a photodiode's simulation (drift-diffusion, with HSE06's gap and AMSET on r2SCAN's bands) run on cubic double perovskite Ba2MgWO6 finished: photodiode 3 dB bandwidth = 3.04 GHz, bandwidth-efficiency product = 3.04 GHz, photodiode saturation current density = 619.4 A/cm², QE at 213 nm = 100 %
a photodiode's simulation (drift-diffusion from r2SCAN+rVV10 and HSE06, with an input set by hand) run on Mg2In2Se5 (space group P-3m1), wavelength: 670, thickness: 2000, diameter: 20, bias: 3, gap: HSE06, bands: semilocal, shift: 0.38 (remark: with an input set by hand) finished: photodiode 3 dB bandwidth = 0.99 GHz, QE at 670 nm = 68 %, bandwidth-efficiency product = 0.67 GHz, photodiode saturation current density = 225.0 A/cm²